DFT results

Formula  Space group  System  Theory  Remark  Result
amorphous 38.9In2O3–27.8SnO2–26.4MgO–6.9SiO2 (mol%)  -  -  r²SCAN+rVV10  a learned potential made the glass; this method failed its lab check; its conductivities tend to be low  kAF (T = 100 K) 0.414 W/mK; kAF (T = 150 K) 0.555 W/mK; kAF (T = 200 K) 0.655 W/mK; kAF (T = 250 K) 0.724 W/mK; kAF (T = 400 K) 0.829 W/mK; kAF (T = 500 K) 0.859 W/mK
orthorhombic K2NaMnO4(111) surface  Fddd, No. 70  top layer O, then K and MnO  r²SCAN+U  -  energy of occupied surface states above the valence band maximum 0.60 eV; mean of the two principal surface stresses (tension positive) 0.0 N/m
YPdZnGe2  I-4m2  -  DFT (r2SCAN)  -  ħω_p (intraband, unscreened) 4.33 eV; smallest principal Drude plasma energy ħω_p 3.88 eV; lowest plasmon energy 15.44 eV; onset of interband transitions 0.48 eV; plasmonic FOM (−Re ε/Im ε) at 633 nm 0.01; percentage of solar radiation absorbed by an opaque slab 45 %
tetragonal InAl2NP2  I-4m2, No. 119  -1.5% uniaxial strain along [001]  DFT-PBEsol  -  average volume per atom 17.5 Å³/atom
MgCoNiAl  F-43m  -  DFT (r2SCAN)  -  imaginary part of the dielectric constant due to interband transitions at 0.5 eV 40; imaginary part of the dielectric constant due to interband transitions at 0.75 eV 24; imaginary part of the dielectric constant due to interband transitions at 1 eV 23; imaginary part of the dielectric constant due to interband transitions at 1.25 eV 29; imaginary part of the dielectric constant due to interband transitions at 1.5 eV 28; imaginary part of the dielectric constant due to interband transitions at 2 eV 16
HoCu4In  F-43m  (100) surface, ending in 2 Cu over In  DFT (r2SCAN)  -  E_vac − EF 4.17 eV
tetragonal NaLiAl2Te4  I-4, No. 82  -  r²SCAN+rVV10  -  energy above the convex hull 21 meV/atom; cohesive energy 3.33 eV/atom; mass per unit volume 3.88 g/cm^3; E_form (SOC) -0.790 eV/atom
monoclinic Cu2InGaTe2Se2  C2, No. 5  hydrogen interstitial (H(i)), in the growth that favours it most  r²SCAN+rVV10 with HSE06 band edges  -  ΔEf(q = +1) with the Fermi energy at the VBM 1.26 eV; ΔEf(q = -1) with the Fermi energy at the VBM 2.47 eV
cubic Ag3NbSe4  P-43m, No. 215  -  DFT (r2SCAN)  -  powder SHG coefficient 3.36 pm/V; largest nonlinear optical coefficient d with fundamental and second harmonic polarised in the same direction 4.59 pm/V; refractive index 2.347; Miller coefficient 0.037 pm/V
orthorhombic La4AlSn3  Pmm2, No. 25  -  DFT (r2SCAN)  -  Al–Sn nearest-neighbor distance 2.83 Å; nearest-neighbour Sn–Sn distance 2.99 Å; La–Sn nearest-neighbor distance 3.33 Å; La–Al nearest-neighbor distance 3.34 Å
monoclinic LiAsO3  C2/c, No. 15  -  DFT (r2SCAN)  -  K0 53 GPa
tetragonal LaCuOSe  P4/nmm, No. 129  -  BEEF-vdW  -  E_f -2.03 eV/atom
orthorhombic SrAg6Al6  Immm, No. 71  -  DFT (r2SCAN)  -  hyperbolic spectral bandwidth Δ(ħω) 0.00 eV; mean imaginary part of the interband dielectric function from 800 to 2500 nm 59
orthorhombic Sc4PtC2  Cmcm, No. 63  -  DFT (r2SCAN)  -  volume dependence of the magnetic moment, ∂ln m/∂ln V 0.34; K 126 GPa
monoclinic BaCaLa2Se4  P2/m, No. 10  -  r²SCAN+rVV10  -  imaginary part of the dielectric constant due to interband transitions at 3 eV 0.59; imaginary part of the dielectric constant due to interband transitions at 5 eV 7.0
monoclinic BiSc3S6  P2_1/m, No. 11  -  DFT (r2SCAN)  -  E_f -1.71 eV/atom